First-principles data

r2SCAN meta-GGA predicts that the lead tin sulfide Pb3SnS4 (C2/c) has a unit-cell volume (Z = 4) of 836.6 Å³ and a volume per atom of 26.14 Å³.
PET-OMAD-S (machine-learned potential) predicts that MgZrTe2 (P63/mmc) has a unit-cell volume of 195.3 Å³ and a number of formula units Z of 2.
PBE+D3(BJ) gives zirconium pentatelluride (Cmcm) a unit-cell volume (Z = 4) of 764.5 Å³.
PET-OMat-S (machine-learned potential) predicts that Pb3HgSeTe3 (R3m) has a unit-cell volume (hexagonal axes) of 1034 Å³ and a number of formula units Z of 3.
PET-MAD-S 1.6 (machine-learned potential) predicts that the Mg-Cu-Zn compound MgCuZn2 (I4/mmm) has a unit-cell volume (8 atoms) of 115.1 Å³.
r2SCAN meta-GGA predicts that the sodium ruthenium oxide NaRuO3 (Pn-3) has a unit-cell volume of 770.4 Å³ and a number of atoms in the cell of 60.
r2SCAN meta-GGA predicts that the rhodium platinum zinc silicide RhPtZn4Si2 (P-6m2) has a unit-cell volume of 117.8 Å³ and a number of formula units Z of 1.
DFT (PBEsol) gives the Ru-Bi compound RuBi2 (Pnnm) a unit-cell volume of 141.1 Å³ and a number of formula units Z of 2.
HSE06 hybrid DFT predicts that Zr3TiSe8 (Cmmm) has a unit-cell volume (24 atoms) of 611.9 Å³.
r2SCAN meta-GGA predicts that Ag2CdSnSe2Te2 (C2) has a unit-cell volume of 494.8 Å³ and a number of atoms in the cell of 16.
PET-MAD-S 1.6 (machine-learned potential) predicts that Cd5S2Se2Te (Imm2) has a unit-cell volume of 570.7 Å³ and a number of formula units Z of 2.
r2SCAN+rVV10 predicts that germanium selenide (Cmcm) has a unit-cell volume of 181.8 Å³, a number of atoms in the cell of 8 and a volume per atom of 22.72 Å³.
r2SCAN+rVV10 gives lithium tetrafluoroborate (P-42m) a unit-cell volume of 66.12 Å³ and a number of atoms in the cell of 6.
DFT (PBEsol) gives the Co-Ni-Cu compound Co2Ni2Cu3 (Cm) a unit-cell volume (14 atoms) of 150.6 Å³.
r2SCAN meta-GGA predicts that the manganese iron aluminum sulfide Mn2Fe3AlS8 (R-3m) has a unit-cell volume (hexagonal axes, 42 atoms) of 771.7 Å³.
RPBE gives ordered Cd0.5Zn0.5Sc2O4 (F-43m) a unit-cell volume (56 atoms) of 737.2 Å³.
HSE06 hybrid DFT gives tricalcium magnesium disilicate (C2/c) a unit-cell volume of 659.7 Å³ and a number of formula units Z of 4.
r2SCAN meta-GGA predicts that the vanadium tungsten oxide V2WO8 (Cm) has a unit-cell volume (Z = 2) of 285.3 Å³ and a volume per atom of 12.97 Å³.
DFT (PBEsol) gives Co2NiGa3 (P4/mmm) a unit-cell volume of 69.62 Å³ and a number of formula units Z of 1.
r2SCAN+U predicts that NiTa2O6 (P42/mnm) has a unit-cell volume (Z = 2) of 203.9 Å³.
r2SCAN+rVV10+SOC gives the hafnium titanium nitride HfTi3N (Amm2) a unit-cell volume of 154.8 Å³ and a number of formula units Z of 2.
r2SCAN meta-GGA gives the calcium palladium antimonide Ca3Pd8Sb (R3m) a unit-cell volume (hexagonal axes) of 676.4 Å³, a number of atoms in the cell of 36 and a volume per atom of 18.79 Å³.
r2SCAN meta-GGA gives Li2Te2O5 (P21/c) a unit-cell volume (36 atoms) of 510.8 Å³.
DFT (PBEsol) predicts that filled skutterudite PrFe4P12 has a unit-cell volume of 463.1 Å³ and a number of atoms in the cell of 34.